First-principles data

tetragonal barium peroxide by PBE0 -> total spin moment 0.00 μB/formula unit
LiPdCuSn [F-43m] by r2SCAN+rVV10 -> net magnetic moment per f.u. 0.00 Bohr magnetons
tetragonal Sr-Ir-Ga compound SrIr2Ga2 [#139] by DFT (r2SCAN) -> total spin moment 0.00 μB per formula unit
monoclinic Rb2Mn2Nb4O13 (rubidium manganese niobium oxide) [#12] by PBE+U (remark: another spin order may be lower) -> total spin moment 10.00 μB/formula unit
Sc2Ir [Pnma] by DFT (r2SCAN) -> net magnetic moment 0.00 μB per formula unit
cubic Ru-Au-Be compound RuAuBe2 [#225] by DFT (r2SCAN) -> magnetic moment per formula unit 0.00 μB
Eu2Bi3 [Immm] by hybrid DFT (HSE06) (remark: another spin order may be lower) -> magnetic moment 14.02 μB/formula unit
ZnF2 [P-3m1] by DFT-PBE -> total spin moment per formula unit 0.00 μB
tetragonal Mn-Co-Al compound Mn3Co5Al2 [#87] by DFT (r2SCAN) -> net moment 12.04 μB/formula unit
tetragonal Co3WN5 (cobalt tungsten nitride) [#139] by DFT (r2SCAN) (remark: the magnetic order is undecided) -> total spin moment 0.00 μB/formula unit
tetragonal Co-Al compound Co15Al4 [#123] by LAK (remark: another spin order may be lower) -> net moment per formula unit 24.52 μB
orthorhombic Re2N3 (rhenium nitride) [#63] by DFT (r2SCAN) -> total spin moment 0.00 μB per formula unit